Calculations on CsRb2K3TeS2Se3 [P1, triclinic] with LDA (remark: doubtful: it includes the strain energy of another functional's geometry) yield an energy of mixing from Rb3K3TeS2Se3 and Cs3K3TeS2Se3 in the R3 structure of 1.681 meV/atom. With r2SCAN, we obtain for Fe13Co2 [C2/m, monoclinic] a field gradient Vzz (Co) of 0.20 ×10²¹ V/m², a field gradient's asymmetry (Co) of 0.94, a quadrupole coupling size (Co) of 2.00 MHz and a highest NQR line (Co) of 0.387 MHz. Calculations on Li_Mg in Mg2Ge3O8 [C2/m, monoclinic] with r2SCAN with HSE06 band edges (remark: further charges may be stable) yield an emission width at 300 K (electron capture at charge 0) of 0.74 eV. Calculations on MgIn19 [P4/mmm] with r2SCAN yield a resistivity times mean free path along worst axis of 11.2 ×10⁻¹⁶ Ω m². Calculations on Sr3BiBr3 [Pm-3m, cubic] with DD-r2SCANH yield a calculated band gap of 2.83 eV. Calculations on Y2MnRuSi2 [P-4m2, tetragonal] with r2SCAN + SOC yield an orbital moments (spins along a, Ru) of -0.003 μB. Calculations on Y2B3C2 [Cmmm, orthorhombic] with r2SCAN yield a field gradient Vzz (Y) of 7.45 ×10²¹ V/m², a field gradient's asymmetry (Y) of 0.33, a field gradient Vzz (C) of -0.83 ×10²¹ V/m² and a field gradient's asymmetry (C) of 0.94. With r2SCAN, we obtain for Ti3Ni4P4 [Pm, monoclinic] a nearest neighbours (Ni–P) of 2.22 Å and a nearest neighbours (Ti–P) of 2.41 Å.